Simulation summary

[r2SCAN] Sn2RhNiSr (P4/nmm): Sr 4d projected DOS at the Fermi level (states/eV per Sr atom) = 0.37, Ni 3d projected DOS at the Fermi level (states/eV per Ni atom) = 0.50, Rh 4d projected DOS at the Fermi level (states/eV per Rh atom) = 0.30, Sn 5s projected DOS at the Fermi level (states/eV per Sn atom) = 0.037, Sn 5p projected DOS at the Fermi level (states/eV per Sn atom) = 0.38
[r²SCAN's bands fitted to HSE06's (with spin-orbit coupling)] Sn3As4 (P-43m), temperature: 900, bands: hse06, doping: 19: E_g used (HSE06+SOC, < 0 for band overlap) = 1.09 eV
[LDA] V3S2Te4 (P3m1), spin polarisation off (remark: doubtful: it includes the strain energy of another functional's geometry): energy relative to the ferromagnetically initialized configuration = -3.41 meV per V atom
[HSE06] Al–O glass (40 at.% Al and 60 at.% O), As on the O site (As_O), average over sites (remark: this method failed its lab check; a learned potential made the glass): effective correlation energy U_eff at q = 0 = 0.18 eV